Computed values

Calculations on hexagonal LaPd4Sn2Y in P-6m2 with r2SCAN meta-GGA yield an unscreened plasma frequency of 4.68 eV, a √⟨v_F²⟩ of 5.88 ×10⁵ m/s, a figure of merit ρ0λ of 14.1 ×10⁻¹⁶ Ω m², a minimum unscreened plasma frequency of 3.30 eV, a plasma frequency along the direction where it is highest of 5.24 eV and a ρ × λ (best axis) of 11.8 ×10⁻¹⁶ Ω m².
Calculations on trigonal Ca3Fe3O14SbSi2 in P321 with r2SCAN+U yield a 3d orbital population per Fe atom (occupied states) of 5.7, an occupied Fe 3d band center relative to the valence band maximum of -5.09 eV, a 5s orbital population per Sb atom (occupied states) of 0.7, an occupied Sb 5s band center relative to the valence band maximum of -7.60 eV, a 5p orbital population per Sb atom (occupied states) of 1.0 and an occupied Sb 5p band center relative to the valence band maximum of -4.33 eV.
Calculations on monoclinic CASN (CaAlSiN3) in Cc with r2SCAN+rVV10 yield a unit cell dimension a of 9.836 Å, a lattice parameter b of 5.639 Å, a c of 5.033 Å and a lattice angle β of 90.13 deg.
Calculations on hexagonal CFMgSc(10-11) surface in P63mc with r2SCAN meta-GGA (remark: may be polar) yield an E_surf of 1.5 J/m2.